CaZnGa3 in No. 119
functional: PET-MAD-S 1.6 (machine-learned potential)
elastic constant C44: 24.32 GPa
Poisson's ratio (Voigt–Reuss–Hill average): 0.278
polycrystalline longitudinal elastic wave velocity vl: 4.286 km/s
polycrystalline transverse sound velocity: 2.378 km/s
θD from the mean sound velocity: 294.8 K